Within r2SCAN+DMFT at 600 K with a fixed double counting, ScFe₄Al₈ in #139 is found to have a magnetic ions' share of the states at the poorer edge of the gap by DMFT, taken as 0 if there is no gap or a wide band sets it of 0.00 %. Mn₂GaN in #194 (double counting: following, bands: r2scan, kelvin: 600) was studied in r2SCAN+DMFT at 600 K, where its magnetic ions' share of the states at the poorer edge of the gap by DMFT, taken as 0 if there is no gap or a wide band sets it equals 0.00 %.